At the DFT-r2SCAN level, AgMnTe₂ in R3̄m shows an electronic density of states N(EF) with SO coupling of 0.30 per eV per atom. According to DFT-r2SCAN, Pd₈Au₃ in C2/m has an electronic density of states N(EF) with SO coupling of 1.25 per eV per atom. At the DFT-r2SCAN level, Zr2PdAu3 in P4mm shows an electronic density of states N(EF) with SO coupling of 0.32 per eV per atom. At the DFT-r2SCAN level, Sc₈GeP₃Te₄ in R3̄m shows an electronic density of states N(EF) with SO coupling of 0.40 per eV per atom. At the DFT-r2SCAN level, Hf6C5N in C2/m shows an electronic density of states N(EF) with SO coupling of 0.14 per eV per atom and an E_coh with spin-orbit coupling of 7.85 eV per atom. At the DFT-r2SCAN level, VWO4 in Cmmm shows an electronic density of states N(EF) with SO coupling of 0.26 per eV per atom and an E_coh with spin-orbit coupling of 6.33 eV per atom. At the DFT-r2SCAN level, Nb₆PdSn in Cmmm shows an electronic density of states N(EF) with SO coupling of 0.87 per eV per atom. According to DFT-r2SCAN, Mn₂Ir in Cmcm has an electronic density of states N(EF) with SO coupling of 0.48 per eV per atom and an E_coh with spin-orbit coupling of 4.69 eV per atom. At the DFT-r2SCAN level, LaCuAu₂ in C2/c shows an electronic density of states N(EF) with SO coupling of 0.57 per eV per atom. According to DFT-r2SCAN, Fe₉Ir₃B₄ in Pm has an electronic density of states N(EF) with SO coupling of 0.50 per eV per atom and an E_coh with spin-orbit coupling of 5.53 eV per atom. At the DFT-r2SCAN level, Sc₂Mg₂Ag₂AuIn in P4̄m2 shows an electronic density of states N(EF) with SO coupling of 0.46 per eV per atom. At the DFT-r2SCAN level, LaPt₂Al₄ in Pnma shows an electronic density of states N(EF) with SO coupling of 0.34 per eV per atom and an E_coh with spin-orbit coupling of 5.12 eV per atom.